Computed values

mBJ predicts that B3 BeTe (+1% [111] uniaxial strain) has an electron band mass of 0.41 mₑ.
r²SCAN+U gives RbSrCo2O4 (I-4) a magnetic moment per atom of 0.12 Bohr magnetons per atom.
HSE predicts that Sc2GeF8 (Cc) has a theoretical minimum direct band gap of 5.67 eV.
r²SCAN gives Ni6Ga7 (R-3) a mass density of 8.60 g/cc, a cohesive energy per atom of 4.05 eV per atom and a N(EF) of 0.37 per eV per atom.